Within r2SCAN+D3(BJ), silicon(IV) chloride (SiCl4) [C2/c] is found to have a median of the optical transition energies of 11.13 eV.
TiSnO4 [Pca21] (2/2 superlattice) was studied in r2SCANh, where its median of the optical transition energies equals 8.082 eV.
Within BEEF-vdW, Cu2AlGaS4 [I-4] (1/1 superlattice) is found to have a median of the optical transition energies of 5.485 eV.
Within HSE06+BSE, BaF2 [P63/mmc] (at 8 GPa) is found to have a median of the optical transition energies of 12.24 eV.